Simulation summary

We ran HSE06 on Sc3S4 (C2/m) and found that its formation energy is -2.17 eV per atom.

When MgMnSb (Pnma) is calculated with r²SCAN, the avg. Bader vol. (Mg) is 7.2 Å^3, the avg. Bader vol. (Mn) is 17.0 Å^3 and the avg. Bader vol. (Sb) is 38.8 Å^3.

When the (10-11) surface of BaCa2Te3 (P-3m1) (ending in half a plane of Te over Ca, Te and Ba) is calculated with r2SCAN+rVV10, the directionally averaged tensile surface stress is 0.1 N/m.

We ran r2SCAN+rVV10 on C15H11N3O3 (Cc) and found that its Bader partial charge averaged over C sites is 0.18 e, its Bader partial charge averaged over O sites is -0.76 e and its Bader partial charge averaged over N sites is -0.77 e.

When KPrMgCdS4 (P3m1) is calculated with r²SCAN, the density ρ is 3.51 g/cc and the formation energy with respect to competing phases is 58 meV/atom.

We ran SOGGA11 on CaAlSbO (P63mc) and found that its lowest zone-center optical phonon frequency (negative if imaginary) is 48.22 1/cm.

When amorphous Si0.49Al0.21Ge0.15Zn0.15O1.745 is calculated with r²SCAN (remark: a learned potential made the glass), the static dielectric constant ε_0 is 4.972.

When BaInCrF6 (P3m1) is calculated with r2SCAN+U, the rms vibrational amplitude of barium in the c direction at 298 K is 0.108 Å, the 298 K rms displacement ⟨u_⊥c²⟩^(1/2) of barium atoms is 0.118 Å, the rms vibrational amplitude of indium in the c direction at 298 K is 0.162 Å, the 298 K rms displacement ⟨u_⊥c²⟩^(1/2) of indium atoms is 0.137 Å, the rms vibrational amplitude of chromium in the c direction at 298 K is 0.108 Å and the 298 K rms displacement ⟨u_⊥c²⟩^(1/2) of chromium atoms is 0.087 Å.

We ran r²SCAN on MoP (Pnma) and found that its nearest-neighbour bond length d(Mo–P) is 2.46 Å.

When PuOF (P4/nmm) is calculated with r2SCAN and HSE06, the wavenumber of the most intense infrared band is 290 1/cm, the highest infrared intensity among the vibrational modes is 1309 km/mol, the summed IR intensity ΣI_IR is 1751 km/mol and the frequency of the highest polar LO mode is 527 1/cm.

We ran r2SCAN with HSE06's shift on amorphous Si0.4Se0.4As0.2 (remark: a learned potential made the glass) and found that its refractive index at 1550 nm is 2.602.

When Bi17W3O33 (P1) is calculated with r2SCAN+U, the O 2p orbital occupancy per atom is 5.0 and the occupied O 2p band centre relative to the VBM is -4.11 eV.

When Ag6Au5 (C2/m) is calculated with r²SCAN, the cell volume per atom is 18.1 Å^3/atom.

We ran r²SCAN on Ba2InSbO6 (P-3m1) (non-spin-polarized) and found that its calculated smallest direct band-gap energy E_g,dir is 2.60 eV.

When electrons in the conduction band of Ba2Sc2O5 (Pbam) is calculated with HSE06+SOC, the S (900 K, doping 1e+18 cm⁻³) is -677 μV K⁻¹, the S (900 K, doping 1e+19 cm⁻³) is -479 μV K⁻¹, the S (900 K, doping 1e+20 cm⁻³) is -285 μV K⁻¹ and the S (900 K, doping 1e+21 cm⁻³) is -112 μV K⁻¹.

We ran r²SCAN on Na2CaCdF6 (P21/c) and found that its Cd 4d orbital occupancy per atom is 9.9, its occupied Cd 4d band centre relative to the VBM is -4.50 eV, its F 2p orbital occupancy per atom is 5.8 and its occupied F 2p band centre relative to the VBM is -1.34 eV.